| compound | symmetry | case | method | remark | result |
|---|---|---|---|---|---|
| Mg3HgTe4 | P-43m | Mg vacancy | r2SCAN+rVV10 with HSE06 band edges | further charges may be stable | trap level E_t − E_v (2+/0) 0.41 eV; trap depth E_c − E_t (2+/0) 1.57 eV; trap level E_t − E_v (1-/2-) 1.08 eV; trap depth E_c − E_t (1-/2-) 0.91 eV |
| Hf-Pt compound HfPt7 | I4/mmm, no. 139 | - | r²SCAN | - | free-carrier plasma energy without interband screening 4.17 eV; minimum Drude plasma frequency over polarization directions 2.87 eV; plasmonic figure of merit −ε′/ε″ at 633 nm 0.26; opaque-surface solar absorptance α_sol 33 %; visible light transmittance of a 10 nm film 17 %; spectral width of the indefinite-permittivity range 0.00 eV |
| BiGeTe3 | P-31m, no. 162 | - | rVV10 | - | average volume per atom 35.1 Å³/atom |
| CuGeSiP3 | Cm | - | r²SCAN | - | Cu 3d PDOS at E_F (states/eV/Cu atom) 0.030; Ge 4s PDOS at E_F (states/eV/Ge atom) 0.010; Ge 4p PDOS at E_F (states/eV/Ge atom) 0.011; Si 3p PDOS at E_F (states/eV/Si atom) 0.026; P 3p PDOS at E_F (states/eV/P atom) 0.040 |
| double perovskite Ba2TbOsO6 | - | - | HSE06 | 4f levels left out | calculated VBM–CBM gap 1.88 eV |
| Mo2Mn3Ge3 (molybdenum manganese germanide) | P6_3/mcm, no. 193 | - | r²SCAN | - | magnetic moment per atom 1.36 Bohr magnetons per atom |
| AgBiPdSe3 (silver bismuth palladium selenide) | P2_12_12_1, no. 19 | - | r2SCAN+rVV10 | - | electron effective mass along c 0.44 m0; electron effective mass along [010] 0.45 m0; m_e* along a 0.72 m0 |
| cubic perovskite strontium molybdenum trioxide | - | - | r²SCAN | - | shortest Mo–O distance 1.99 Å; shortest Sr–O distance 2.82 Å |
| Ti2NbSb (titanium niobium antimonide) | P4_2/mmc, no. 131 | - | r²SCAN | - | shear modulus μ 49 GPa; Young's modulus 131 GPa |
| LaVSe3 (lanthanum vanadium selenide) | Pnma, no. 62 | - | r²SCAN | - | Bader partial charge averaged over La sites 1.84 e; Bader partial charge averaged over V sites 1.37 e; Bader partial charge averaged over Se sites -1.07 e |
| NiGaF6 (nickel gallium fluoride) | R-3, no. 148 | - | r2SCAN+U and PBEsol+U | - | highest polar LO phonon frequency 640 1/cm |
| Ti-Cr-Rh compound Ti5CrRh4 | P4/mmm, no. 123 | - | r²SCAN | - | Cr-site V_zz 3.88 ×10²¹ V/m²; Cr quadrupolar asymmetry parameter η_Q 0.00; absolute value of eQV_zz/h at the chromium nucleus 14.1 MHz; highest nuclear quadrupole resonance frequency of chromium 7.04 MHz |
| Fe4CoGa2 | R-3m | - | r2SCAN, at 300 K with vibrations | - | phonon-corrected volume V at 300 K from the r2SCAN meta-GGA 12.31 Å³/atom |
| Sc4Zr3O12 (scandium zirconate) | R3, no. 146 | temperature: 300 | r²SCAN | - | lattice thermal conductivity along [001] at 300 K obtained by solving the BTE with r2SCAN force constants 4.26 W/m·K |
| La2Pt3AlGe4 (lanthanum platinum aluminum germanide) | P-4m2, no. 115 | - | r²SCAN | - | Bader partial charge averaged over La sites 1.61 e; Bader partial charge averaged over Pt sites -1.30 e; Bader partial charge averaged over Al sites 1.51 e; Bader partial charge averaged over Ge sites -0.21 e |
| CuAsO4 | C2/c, no. 15 | - | r²SCAN | - | shortest As–O distance 1.70 Å; shortest Cu–O distance 1.82 Å |
| Cr4PuS8 (chromium plutonium sulfide) | R-3m, no. 166 | - | r²SCAN | - | average volume per atom 19.9 Å³/atom |
| LiMn3Te4 (lithium manganese telluride) | Pm-3m, no. 221 | double counting: fixed, bands: r2scan, kelvin: 600 | r2SCAN+DMFT at 600 K with a fixed double counting | - | smaller of the magnetic-ion shares of the valence and conduction band edge states in DMFT, taken as 0 when no gap exists or a wide band sets it 0.00 %; mean persistent Mn moment (DMFT) 4.26 μ_B |
| Ra2B5O9I | Pnn2, no. 34 | v_{B} defect, growth environment most conducive to this defect, lattice site 4c (0.26, 0.99, 0.13) | r2SCAN with HSE06 band edges | further charges may be stable | midgap formation energy 5.16 eV |
| NiPaF6 (nickel protactinium fluoride) | Fm-3m, no. 225 | - | r2SCAN+U shifted to the HSE06 gap | - | threshold energy for direct absorption of 10 per micrometer 6.04 eV; α at 589 nm (direct transitions only) 0.00 per μm; maximum theoretical PV efficiency for a 0.5-micrometer-thick absorber (direct absorption only) 0.0 % |
| Mg2RhIrO8 | Cmmm | - | r²SCAN | - | vibrational Helmholtz free energy at 50 K 75 meV per atom; vibrational Helmholtz free energy at 100 K 74 meV per atom; vibrational Helmholtz free energy at 200 K 67 meV per atom; vibrational Helmholtz free energy at 298 K 54 meV per atom; vibrational Helmholtz free energy at 600 K -21 meV per atom; vibrational Helmholtz free energy at 1000 K -174 meV per atom |
| melt-quenched amorphous Al23.5Y20.8O34N21.7 | - | - | r2SCAN+rVV10 | a learned potential made the glass; this method failed its lab check; its conductivities tend to be low | Allen–Feldman thermal conductivity κ_AF at T = 600 K 1.08 W/m·K |
| hafnon (hafnium(IV) silicate) | - | As_{i} defect | r2SCAN with HSE06 band edges | further charges may be stable | zero-phonon line for electron capture in charge state +3 3.94 eV; emission linewidth at 300 K for electron capture by the +3 charge state 0.78 eV |
| Nb-Mo-Cr compound NbMoCr4 | F-43m, no. 216 | Re_{Mo} defect, substituted fraction x = 1/4 | r²SCAN | - | density of states within about 0.4 eV of the Fermi energy 1.213 states/eV per atom |